Computed values

Q: What does N12 give for ZnInPS [R3m]?
A: The C13 is 39.78 GPa, the C33 is 133.8 GPa, the C44 is 29.45 GPa, the Poisson's ratio (Voigt–Reuss–Hill average) is 0.292, the speed of sound (longitudinal, polycrystalline) is 5.049 km s⁻¹ and the transverse wave speed c_T in a polycrystalline solid is 2.737 km s⁻¹.

Task: estimate the HSE06 with spin–orbit coupling result for electrons as charge carriers in As2Se2S [C2/m].
Answer: thermoelectric power (TEP) at 900 K with doping of 1e+18 per cubic centimetre -553 μV/K, thermoelectric power (TEP) at 900 K with doping of 1e+19 per cubic centimetre -360 μV/K, thermoelectric power (TEP) at 900 K with doping of 1e+20 per cubic centimetre -186 μV/K and thermoelectric power (TEP) at 900 K with doping of 1e+21 per cubic centimetre -81 μV/K

Task: estimate the r²SCAN result for Cu2C2N3H2Cl2 [Imma].
Answer: intraband plasma frequency 0.18 eV, root-mean-square Fermi velocity 0.79 ×10⁵ m/s, min. plasma freq. 0.11 eV, largest intraband plasma frequency 0.24 eV, product of resistivity and electron mean free path along the most favourable axis 739 ×10⁻¹⁶ Ω m² and current spin polarization -100 %

Q: What does r²SCAN give for PrCoSi [P4/nmm] (remark: metallic, and in good metals electrons carry most of the heat)?
A: The ratio of bulk modulus to shear modulus is 1.55, the longitudinal sound velocity v_L is 4.18 km s⁻¹, the transverse speed of sound is 2.46 km s⁻¹, the average speed of sound is 2.73 km s⁻¹, the θ_D is 302 K and the glass limit of κ_lat is 0.70 W/m·K.

Q: What does r²SCAN+rVV10 with HSE06 band edges give for sodium oxide (111) with an iron (110) overlayer?
A: The barrier height Φ_Bn is 2.46 eV.

Q: What does r²SCAN give for Nd3GeS2 [Immm]?
A: The shear modulus of elasticity is 51 GPa and the tensile modulus is 125 GPa.

Task: estimate the BEEF-vdW result for iodine substituting for selenium (ISe) in CsCo2Se2 [I4/mmm] (substitution level 1/10).
Answer: electronic density of states near the Fermi level (within about 0.4 eV) 0.823 states/eV per atom, spin polarization P close to the Fermi level 14.74 %, net spin magnetic moment per cell 10.34 μB and maximum spin magnetic moment on a single atom 1.162 μB

Task: estimate the r²SCAN result for ZrMnZn11 [C2/m] (remark: metallic, and in good metals electrons carry most of the heat).
Answer: ratio of bulk modulus to shear modulus 1.72, longitudinal sound velocity v_L 4.95 km s⁻¹, transverse speed of sound 2.84 km s⁻¹, average speed of sound 3.15 km s⁻¹, θ_D 383 K and glass limit of κ_lat 0.99 W/m·K

Q: What does r²SCAN give for Ag5TeS6 [C2/m]?
A: The unscreened Drude plasma frequency ħω_p is 3.24 eV, the lowest bare plasma energy over all polarisations is 2.75 eV, the energy of the lowest plasmon mode is 17.22 eV, the opaque-surface solar absorptance α_sol is 50 %, the luminous transmittance of a 10 nm thick film is 35 % and the width of the energy range where the principal components of Re ε differ in sign is 0.00 eV.

Task: estimate the r²SCAN with HSE06 band edges result for Fe on Sn's site in Cu2HgSnSe3S [Cm] (in the growth that favours it most) (remark: further charges may be stable).
Answer: ΔH_f (E_F = E_VBM + E_g/2) 0.98 eV

Q: What does DFT-LDA give for BaPd2In [Pnma]?
A: The atomic volume is 22.8 Å³/atom.

Q: What does phonons alone in r²SCAN, at 300 K give for ε-Ti2N?
A: The electron λ_mfp (300 K, r2SCAN, any SOC correction applied) is 5.9 nm and the phonon contribution to the electrical resistivity at 300 K is 22.93 micro-ohm cm.

Task: estimate the r²SCAN result for ordered Hf0.25Zr0.75Ru [R-3m].
Answer: electric field gradient V_zz at Hf -0.29 ×10²¹ V/m², EFG asymmetry parameter η at the Hf site 0.00, Hf NQCC (absolute value) 23.9 MHz and highest NQR transition frequency for Hf 5.12 MHz

Task: estimate the r²SCAN+D3(BJ) result for MgGeO3 [P2_1/m] ((001) in-plane biaxial strain of +3.6%, no out-of-plane cell relaxation).
Answer: lowest q = 0 optical phonon frequency ν_opt (minus sign if imaginary) 84.47 cm⁻¹

Task: estimate the r²SCAN+rVV10 result for the (010) surface of YAlC [Cmcm] (ending in Al over YC).
Answer: work of cleavage 227.1 meV/Å² and azimuthally averaged tensile surface stress 0.7 N/m

Task: estimate the r²SCAN result for a (010)-oriented surface of Ca2Bi2O5 [P-1] (terminated by CaBi over BiO).
Answer: surface formation energy 0.81 J/m2

Task: estimate the r²SCAN result for TiNb2Ge2 [P4/mbm].
Answer: shear modulus of elasticity 108 GPa, tensile modulus 270 GPa, Poisson's ratio (μ) 0.25, mass per unit volume 7.67 g/cm³, bulk modulus 176 GPa and universal anisotropy index A^U 0.09

Q: What does r²SCAN give for NbPd3 [P63/mmc]?
A: The mean Bader effective charge Q_B of Nb is 1.50 e and the mean Bader effective charge Q_B of Pd is -0.50 e.

Q: What does r²SCAN give for mawsonite (Cu6Fe2SnS8)?
A: The dE_g/dP is 2.9 meV/GPa, the theoretical V(dE_g/dV) is -0.22 eV, the theoretical a_V (lowest direct gap) is -0.46 eV, the slope of ln(magnetic moment) vs. ln(volume) is 0.54 and the bulk modulus is 76.5 GPa.

Q: What does HSE give for the random-alloy phase of Sc2Te2.688S0.312 [Fddd]?
A: The bandgap calculated with spin–orbit coupling (SOC) is 0.38 eV, the theoretical band gap bowing parameter is 0.84 eV and the optical bowing coefficient including spin–orbit interaction is 0.90 eV.

Task: estimate the r²SCAN+rVV10 result for FeZr6Br14 [Cmce].
Answer: DOS effective mass m_d* of the conduction band 5.0 m_0, electron effective density of states (Nc) at 300 K 2.8e+20 cm⁻³, ΔE to next CB 0.00 eV, effective mass of holes 3.5 m_0, hole density-of-states effective mass 6.7 m_0 and 300 K effective density of valence-band states N_V 4.3e+20 cm⁻³

Task: estimate the PET-OMAD-S (machine-learned potential) result for Cu4Ge2Se3S3 [Pmm2] (2 + 2 superlattice).
Answer: formation energy from the elements -0.29 eV/atom

Q: What does r²SCAN give for K2S [Fm-3m]?
A: The magnetic moment is 0.00 Bohr magnetons per atom.

Task: estimate the r²SCAN+rVV10 result for ordered Mg0.5Cd2.5PCl3 [P-3m1].
Answer: electric field gradient V_zz at Mg 0.47 ×10²¹ V/m², EFG asymmetry parameter η at the Mg site 0.00, Mg NQCC (absolute value) 2.27 MHz, highest NQR transition frequency for Mg 0.680 MHz, electric field gradient V_zz at P 2.41 ×10²¹ V/m² and EFG asymmetry parameter η at the P site 0.00